Computed values

Calculations on Sb3O4F (space group P21/c) with r²SCAN yield a C11 of 70.1 GPa, a C12 of 16.2 GPa, a C13 of 6.5 GPa, a C22 of 33.6 GPa, a C23 of 11.9 GPa and a C33 of 57.2 GPa.
Calculations on BiIn3Se6 (space group P21/m) with r2SCAN+rVV10 yield a calculated minimum direct energy gap of 1.38 eV and a calculated E_g (with SOC) of 1.13 eV.
Calculations on Ag2ZnAl (space group Pmm2) with r²SCAN yield a D(E_F) of 0.26 per eV per atom.
With r²SCAN, we obtain for Rh3Pb2Se2 (space group R-3m) a σ_abs/V for a small spherical nanoparticle in water at λ = 400–700 nm of 12 μm²/μm³ and a σ_abs/V for a small spherical nanoparticle in water at λ = 700–1350 nm of 5.7 μm²/μm³.
With r²SCAN, we obtain for a neutral tantalum vacancy defect (VTa) (next to 3 C and 3 N) in Ta2CN (space group P-3m1) (32 atoms/cell) a DOS near E_F (about ±0.4 eV) of 0.397 states/eV per atom.
Calculations on NaBi3O4I2 (space group Amm2) with HSE06 yield a calculated minimum direct energy gap of 3.10 eV, a calculated E_g (with SOC) of 2.00 eV and a calculated spin-orbit-corrected direct band-gap energy of 2.25 eV.
Calculations on ScAu2Zn2 (space group I4/mmm) with r²SCAN yield a lightness in the CIE L*a*b* color space of 80, an a* of 6, a CIE 1976 b* coordinate of 1 and a C* value in CIELAB color space of 6.
Calculations on Y2NiCu3Ge4 (space group P-4m2) with r²SCAN yield a bare Drude plasma energy of 5.02 eV, a lowest principal unscreened plasma frequency of 4.32 eV, a lowest plasmon frequency of 15.65 eV, a localized surface plasmon resonance quality factor −ε_1/ε_2 at 633 nm of 0.14, a solar absorptivity of the opaque material of 39 % and a luminous transmittance of a 10 nm thick film of 27 %.
Calculations on SrRhAl6 (space group P4/mmm) with HSE06 (remark: doubtful: it includes the strain energy of another functional's geometry) yield a ΔH_f of -0.50 eV/atom.
Calculations on BiTe2 (space group C2/m) with r2SCAN+rVV10 yield an electron mass 22° off the [101] direction of 0.60 m0 and an electron effective mass perpendicular to that direction of 0.13 m0.
Calculations on Mg2In5Ga2 (space group P-1) with r²SCAN yield a lightness in the CIE L*a*b* color space of 93, an a* of 0.00, a CIE 1976 b* coordinate of 0.00 and a C* value in CIELAB color space of 0.00.
Calculations on Ni3Bi (space group I4/mmm) with LDA yield a DOS near E_F (about ±0.2 eV) of 0.803 states/eV per atom and an avg. Fermi velocity v_F of 3.696 10⁵ m/s.